Simulation summary

r2SCAN+rVV10 run on SnAc3N (Pm-3m) finished: Drude plasma energy ħΩ_p = 4.42 eV, Fermi velocity vF (rms) = 6.22 ×10⁵ m/s, product of electrical resistivity ρ and carrier mean free path λ = 15.6 ×10⁻¹⁶ Ω m²
r²SCAN run on Ga3Sr2Ge (Fmmm) finished: Drude plasma energy ħΩ_p = 2.27 eV, Fermi velocity vF (rms) = 4.75 ×10⁵ m/s, product of electrical resistivity ρ and carrier mean free path λ = 48.8 ×10⁻¹⁶ Ω m², ħω_p,min = 1.92 eV, maximum plasma frequency = 2.49 eV, product of resistivity and electron mean free path along the most favourable axis = 43.7 ×10⁻¹⁶ Ω m²
r²SCAN run on Y6AlS5 (C2/m) finished: Drude plasma energy ħΩ_p = 4.09 eV, Fermi velocity vF (rms) = 6.54 ×10⁵ m/s, product of electrical resistivity ρ and carrier mean free path λ = 19.8 ×10⁻¹⁶ Ω m², ħω_p,min = 3.94 eV, maximum plasma frequency = 4.33 eV, product of resistivity and electron mean free path along the most favourable axis = 18.3 ×10⁻¹⁶ Ω m²
r²SCAN run on Sc3MgC (C2/m) finished: Drude plasma energy ħΩ_p = 2.20 eV, Fermi velocity vF (rms) = 2.53 ×10⁵ m/s, product of electrical resistivity ρ and carrier mean free path λ = 29.1 ×10⁻¹⁶ Ω m², ħω_p,min = 1.59 eV, maximum plasma frequency = 2.59 eV, product of resistivity and electron mean free path along the most favourable axis = 24.1 ×10⁻¹⁶ Ω m²
r²SCAN run on MnPdAu (Cm) finished: Drude plasma energy ħΩ_p = 4.74 eV, Fermi velocity vF (rms) = 6.73 ×10⁵ m/s, product of electrical resistivity ρ and carrier mean free path λ = 15.4 ×10⁻¹⁶ Ω m², ħω_p,min = 3.50 eV, maximum plasma frequency = 5.85 eV, product of resistivity and electron mean free path along the most favourable axis = 10.1 ×10⁻¹⁶ Ω m²
r²SCAN run on Zn5AuPd6 (Immm) finished: Drude plasma energy ħΩ_p = 6.17 eV, Fermi velocity vF (rms) = 10.2 ×10⁵ m/s, product of electrical resistivity ρ and carrier mean free path λ = 13.6 ×10⁻¹⁶ Ω m², ħω_p,min = 5.28 eV, maximum plasma frequency = 7.33 eV, product of resistivity and electron mean free path along the most favourable axis = 9.71 ×10⁻¹⁶ Ω m²
r2SCAN+rVV10 run on RuI2Cl (Amm2) finished: Drude plasma energy ħΩ_p = 0.26 eV, Fermi velocity vF (rms) = 1.12 ×10⁵ m/s, product of electrical resistivity ρ and carrier mean free path λ = 976 ×10⁻¹⁶ Ω m², ħω_p,min = 0.25 eV, maximum plasma frequency = 0.29 eV, product of resistivity and electron mean free path along the most favourable axis = 833 ×10⁻¹⁶ Ω m²
r²SCAN run on CuNi3Zr4 (Pmm2) finished: Drude plasma energy ħΩ_p = 3.06 eV, Fermi velocity vF (rms) = 3.14 ×10⁵ m/s, product of electrical resistivity ρ and carrier mean free path λ = 17.8 ×10⁻¹⁶ Ω m², ħω_p,min = 2.59 eV, maximum plasma frequency = 3.72 eV, product of resistivity and electron mean free path along the most favourable axis = 12.5 ×10⁻¹⁶ Ω m²